r2SCAN run on ZrNbAu [P4/nmm] (remark: metallic, and in good metals electrons carry most of the heat) finished: K/μ = 3.08, vl = 4.41 km/s, speed of sound (transverse waves) = 2.10 km/s, mean sound speed = 2.36 km/s, T_Debye = 262 K, glass limit of κ_lat = 0.67 W m-1 K-1
r2SCAN run on Nb5Mo4Zn [P4/mmm] (remark: metallic, and in good metals electrons carry most of the heat) finished: K/μ = 2.78, vl = 5.79 km/s, speed of sound (transverse waves) = 2.86 km/s, mean sound speed = 3.21 km/s, T_Debye = 375 K, glass limit of κ_lat = 0.99 W m-1 K-1
r2SCAN run on LaYAuZn [F-43m] (remark: metallic, and in good metals electrons carry most of the heat) finished: K/μ = 2.74, vl = 3.55 km/s, speed of sound (transverse waves) = 1.76 km/s, mean sound speed = 1.98 km/s, T_Debye = 201 K, glass limit of κ_lat = 0.46 W m-1 K-1
r2SCAN+rVV10 run on C12H8Ag2FeN8 [No. 15] finished: K/μ = 2.56, vl = 4.23 km/s, speed of sound (transverse waves) = 2.14 km/s, mean sound speed = 2.40 km/s, T_Debye = 319 K, glass limit of κ_lat = 0.94 W m-1 K-1
r2SCAN run on GaZr4C2Sb [No. 187] (remark: metallic, and in good metals electrons carry most of the heat) finished: K/μ = 1.76, vl = 5.91 km/s, speed of sound (transverse waves) = 3.36 km/s, mean sound speed = 3.73 km/s, T_Debye = 428 K, glass limit of κ_lat = 1.0 W m-1 K-1
r2SCAN run on Ta4WRh [P4/mmm] (remark: metallic, and in good metals electrons carry most of the heat) finished: K/μ = 3.24, vl = 4.52 km/s, speed of sound (transverse waves) = 2.11 km/s, mean sound speed = 2.38 km/s, T_Debye = 276 K, glass limit of κ_lat = 0.74 W m-1 K-1
r2SCAN run on ZrNbIn2 [P4/mmm] (remark: metallic, and in good metals electrons carry most of the heat) finished: K/μ = 2.13, vl = 4.78 km/s, speed of sound (transverse waves) = 2.56 km/s, mean sound speed = 2.86 km/s, T_Debye = 311 K, glass limit of κ_lat = 0.73 W m-1 K-1
r2SCAN run on Ga4Ru2NiY [No. 166] (remark: metallic, and in good metals electrons carry most of the heat) finished: K/μ = 2.32, vl = 4.99 km/s, speed of sound (transverse waves) = 2.61 km/s, mean sound speed = 2.92 km/s, T_Debye = 346 K, glass limit of κ_lat = 0.90 W m-1 K-1
r2SCAN run on LiSbF6 [No. 148] finished: K/μ = 0.92, vl = 3.39 km/s, speed of sound (transverse waves) = 2.26 km/s, mean sound speed = 2.47 km/s, T_Debye = 315 K, glass limit of κ_lat = 0.81 W m-1 K-1
r2SCAN run on InTl2Na3O6 [No. 12] finished: K/μ = 1.88, vl = 4.68 km/s, speed of sound (transverse waves) = 2.61 km/s, mean sound speed = 2.91 km/s, T_Debye = 367 K, glass limit of κ_lat = 0.99 W m-1 K-1
r2SCAN run on Ga3Mn2Ti [No. 65] (remark: metallic, and in good metals electrons carry most of the heat) finished: K/μ = 1.47, vl = 5.26 km/s, speed of sound (transverse waves) = 3.14 km/s, mean sound speed = 3.48 km/s, T_Debye = 422 K, glass limit of κ_lat = 1.1 W m-1 K-1
r2SCAN+U run on VY3O6 [No. 148] finished: K/μ = 6.20, vl = 6.19 km/s, speed of sound (transverse waves) = 2.26 km/s, mean sound speed = 2.56 km/s, T_Debye = 320 K, glass limit of κ_lat = 1.0 W m-1 K-1
r2SCAN run on ZnTiHf2 [No. 123] (remark: metallic, and in good metals electrons carry most of the heat) finished: K/μ = 2.95, vl = 3.98 km/s, speed of sound (transverse waves) = 1.92 km/s, mean sound speed = 2.16 km/s, T_Debye = 241 K, glass limit of κ_lat = 0.61 W m-1 K-1
r2SCAN run on Na2Cd(SO4)2·2H2O [No. 14] finished: K/μ = 2.32, vl = 4.60 km/s, speed of sound (transverse waves) = 2.41 km/s, mean sound speed = 2.69 km/s, T_Debye = 363 K, glass limit of κ_lat = 1.1 W m-1 K-1
r2SCAN run on Zr5MgSc2 [No. 38] (remark: metallic, and in good metals electrons carry most of the heat) finished: K/μ = 2.16, vl = 4.91 km/s, speed of sound (transverse waves) = 2.63 km/s, mean sound speed = 2.93 km/s, T_Debye = 305 K, glass limit of κ_lat = 0.69 W m-1 K-1
r2SCAN+rVV10 run on CaSb [No. 194] (remark: metallic, and in good metals electrons carry most of the heat) finished: K/μ = 1.81, vl = 4.21 km/s, speed of sound (transverse waves) = 2.37 km/s, mean sound speed = 2.64 km/s, T_Debye = 248 K, glass limit of κ_lat = 0.49 W m-1 K-1
r2SCAN+rVV10 run on C10H4Cl8N2Zn [No. 102] finished: K/μ = 2.11, vl = 3.26 km/s, speed of sound (transverse waves) = 1.76 km/s, mean sound speed = 1.96 km/s, T_Debye = 232 K, glass limit of κ_lat = 0.59 W m-1 K-1
r2SCAN+rVV10 run on C28H28CoN2O12 [P-1] finished: K/μ = 2.05, vl = 4.79 km/s, speed of sound (transverse waves) = 2.60 km/s, mean sound speed = 2.90 km/s, T_Debye = 423 K, glass limit of κ_lat = 1.3 W m-1 K-1
r2SCAN run on YNiRhGa2 [P4/nmm] (remark: metallic, and in good metals electrons carry most of the heat) finished: K/μ = 3.10, vl = 4.88 km/s, speed of sound (transverse waves) = 2.32 km/s, mean sound speed = 2.61 km/s, T_Debye = 303 K, glass limit of κ_lat = 0.81 W m-1 K-1
r2SCAN+rVV10 run on Ba6TeS4 [Cmcm] (remark: metallic, and in good metals electrons carry most of the heat) finished: K/μ = 2.05, vl = 3.65 km/s, speed of sound (transverse waves) = 1.98 km/s, mean sound speed = 2.21 km/s, T_Debye = 200 K, glass limit of κ_lat = 0.39 W m-1 K-1
r2SCAN+rVV10 run on C14H12CdN4OS2 [No. 15] finished: K/μ = 2.44, vl = 3.96 km/s, speed of sound (transverse waves) = 2.04 km/s, mean sound speed = 2.28 km/s, T_Debye = 305 K, glass limit of κ_lat = 0.90 W m-1 K-1
r2SCAN run on Ag7Yb2 [No. 63] (remark: metallic, and in good metals electrons carry most of the heat) finished: K/μ = 2.60, vl = 3.43 km/s, speed of sound (transverse waves) = 1.73 km/s, mean sound speed = 1.94 km/s, T_Debye = 212 K, glass limit of κ_lat = 0.52 W m-1 K-1
r2SCAN run on Au2IrY3 [No. 123] (remark: metallic, and in good metals electrons carry most of the heat) finished: K/μ = 3.22, vl = 3.74 km/s, speed of sound (transverse waves) = 1.75 km/s, mean sound speed = 1.97 km/s, T_Debye = 210 K, glass limit of κ_lat = 0.51 W m-1 K-1
r2SCAN run on PdCo2Ti [No. 123] (remark: metallic, and in good metals electrons carry most of the heat) finished: K/μ = 1.84, vl = 5.90 km/s, speed of sound (transverse waves) = 3.31 km/s, mean sound speed = 3.69 km/s, T_Debye = 468 K, glass limit of κ_lat = 1.3 W m-1 K-1
r2SCAN run on AlPt5Pd2 [No. 139] (remark: metallic, and in good metals electrons carry most of the heat) finished: K/μ = 3.22, vl = 4.42 km/s, speed of sound (transverse waves) = 2.07 km/s, mean sound speed = 2.33 km/s, T_Debye = 282 K, glass limit of κ_lat = 0.79 W m-1 K-1
r2SCAN run on In3VTi4 [No. 123] (remark: metallic, and in good metals electrons carry most of the heat) finished: K/μ = 2.05, vl = 5.18 km/s, speed of sound (transverse waves) = 2.81 km/s, mean sound speed = 3.14 km/s, T_Debye = 356 K, glass limit of κ_lat = 0.87 W m-1 K-1
r2SCAN+rVV10 run on Cu4Ba3Sb4 [No. 12] (remark: metallic, and in good metals electrons carry most of the heat) finished: K/μ = 1.71, vl = 3.84 km/s, speed of sound (transverse waves) = 2.20 km/s, mean sound speed = 2.44 km/s, T_Debye = 244 K, glass limit of κ_lat = 0.52 W m-1 K-1
r2SCAN run on KSbO2 [C2/c] finished: K/μ = 1.68, vl = 3.62 km/s, speed of sound (transverse waves) = 2.08 km/s, mean sound speed = 2.31 km/s, T_Debye = 259 K, glass limit of κ_lat = 0.61 W m-1 K-1
r2SCAN+U run on Ca3Mn(SO4)2(OH)6·3H2O [No. 194] finished: K/μ = 1.84, vl = 6.17 km/s, speed of sound (transverse waves) = 3.47 km/s, mean sound speed = 3.86 km/s, T_Debye = 540 K, glass limit of κ_lat = 1.6 W m-1 K-1
r2SCAN run on In6Ni4Sr [No. 121] (remark: metallic, and in good metals electrons carry most of the heat) finished: K/μ = 1.81, vl = 4.40 km/s, speed of sound (transverse waves) = 2.48 km/s, mean sound speed = 2.76 km/s, T_Debye = 305 K, glass limit of κ_lat = 0.72 W m-1 K-1
r2SCAN run on Na2PtS2 [Cmc21] finished: K/μ = 2.41, vl = 3.73 km/s, speed of sound (transverse waves) = 1.93 km/s, mean sound speed = 2.16 km/s, T_Debye = 237 K, glass limit of κ_lat = 0.57 W m-1 K-1
r2SCAN run on Zn4MgGe [No. 216] (remark: metallic, and in good metals electrons carry most of the heat) finished: K/μ = 6.55, vl = 3.85 km/s, speed of sound (transverse waves) = 1.37 km/s, mean sound speed = 1.56 km/s, T_Debye = 183 K, glass limit of κ_lat = 0.57 W m-1 K-1